First-principles data

Ca2ScNi9 in R-3m by r²SCAN => formation enthalpy -0.18 eV atom⁻¹
ScN in P42/mnm by PET-OMat-S (machine-learned potential) => formation enthalpy -1.72 eV atom⁻¹; vs expt.: ScN (NaCl type, Fm-3m): formation enthalpy -297.9 kJ/mol (298 K)
ScIn(PO4)2 in I-4m2 by r²SCAN => formation enthalpy -2.69 eV atom⁻¹
KCuO in Cmcm by HSE06 => formation enthalpy -1.00 eV atom⁻¹
Ag2CdSiTe2Se2 in Fmm2 by r2SCAN+rVV10 => formation enthalpy -0.28 eV atom⁻¹
Mg2ZnO3 in P-3m1 by SevenNet-l3i5 (machine-learned potential) => formation enthalpy -2.24 eV atom⁻¹
Ir3Si2 in P-3m1 by RPA@r2SCAN => formation enthalpy -0.57 eV atom⁻¹
AsSeI in P21/c by r2SCAN+rVV10, corrected for spin-orbit coupling => formation enthalpy -0.18 eV atom⁻¹
NiPtS4 in C2/m by r2SCAN+rVV10 => formation enthalpy -0.37 eV atom⁻¹
HfPtSi in Pnma by rSCAN (remark: doubtful: it includes the strain energy of another functional's geometry) => formation enthalpy -1.17 eV atom⁻¹
In2IrO6 in P42/mnm by r²SCAN => formation enthalpy -1.28 eV atom⁻¹
FeTaTe4 in C2/m by r2SCAN+rVV10 => formation enthalpy -0.25 eV atom⁻¹